Calculated properties

DFT-r2SCAN predicts that Al5CuTiHf (Pmm2, orthorhombic) has a mean atomic volume of 15.6 A^3/atom.
HSE06 with spin–orbit coupling predicts that p-type carriers in orthorhombic NaOH has a 600 K Seebeck coefficient when doped to 1e+18 carriers per cubic centimeter of 821 μV/K, a 600 K Seebeck coefficient when doped to 1e+19 carriers per cubic centimeter of 622 μV/K, a 600 K Seebeck coefficient when doped to 1e+20 carriers per cubic centimeter of 425 μV/K and a 600 K Seebeck coefficient when doped to 1e+21 carriers per cubic centimeter of 235 μV/K.
r2SCAN with spin–orbit coupling predicts that As2Te2S (R-3m, rhombohedral) has a r²SCAN bandgap including SOC of 0.59 eV.
DFT-r2SCAN gives OsMg2Li3O6 (C2/m, monoclinic) a number of 5d electrons per osmium atom in filled states of 5.3, a centroid of the occupied Os 5d PDOS (E_VBM = 0) of -4.44 eV, a number of 2p electrons per oxygen atom in filled states of 5.2 and a centroid of the occupied O 2p PDOS (E_VBM = 0) of -3.53 eV.
r2SCAN+U predicts that Fe2Ge3O8 (C2/m, monoclinic) has an energy separation to the next valence band of the same spin of 0.00 eV.
PBE0 gives Ag2SiSeTe2 (Cmc21, orthorhombic) a calculated energy band gap of 1.75 eV.
r2SCAN+rVV10 with HSE06 band edges predicts that I41md NbAs(101) on R-3m YOF(0001) (remark: this method failed a lab check: a barrier's change between two metals on one substrate) has a Φ_Bn of 2.26 eV and a Φ_Bp of 4.40 eV.
r2SCAN+rVV10 with HSE06 band edges gives monoclinic Sc2Si2O7(010) grown on orthorhombic SnS(100) a VBO (Sc2Si2O7 − SnS) of -2.89 eV and a CBO (Sc2Si2O7 − SnS) of 2.27 eV.
DFT-r2SCAN predicts that La2AgCuO2Te2 (P-4m2) has an elastic shear modulus of 16.8 GPa, a modulus of elasticity of 46.8 GPa, a Poisson ratio of 0.39, a D_calc of 7.11 g/cm3, an incompressibility K of 67.5 GPa and a universal elastic anisotropy index of 7.1.
DFT-r2SCAN predicts that Mn2LaC2 (Fddd, orthorhombic) has a PDOS(E_F) of lanthanum 5d orbitals per eV per atom of La of 0.49, a PDOS(E_F) of lanthanum 4f orbitals per eV per atom of La of 0.077, a PDOS(E_F) of manganese 3d orbitals per eV per atom of Mn of 0.79 and a PDOS(E_F) of carbon 2p orbitals per eV per atom of C of 0.15.
PET-OMat-S (machine-learned potential) gives MnPtY (Pmma, orthorhombic) (remark: not the ground state; doubtful: it relaxed to a cell whose proportions differ from the given one's by over 8%) a mean atomic volume of 20.4 A^3/atom.
DFT-PBEsol predicts that HgCd3S2Se2 (R3m, rhombohedral) has a bulk modulus B_0 of 56 GPa.